First-principles data

- trigonal Ag₂Cl₆Tc (space group P-31m, trigonal): r2SCAN+rVV10 unit cell volume (9 atoms) 201.1 Å³
- tetragonal Al₂AsP (space group P-4m2, tetragonal): PET-OMat-S (machine-learned potential) cell volume 88.62 Å³, number of formula units Z 1
- cubic OSZr: PBEsol cell volume V 183.2 Å³, number of atoms in the cell 12, volume per atom 15.27 Å³
- orthorhombic As₂GeMg (space group Pna2₁, orthorhombic): HSE06 conventional cell volume 396.8 Å³, number of formula units Z 4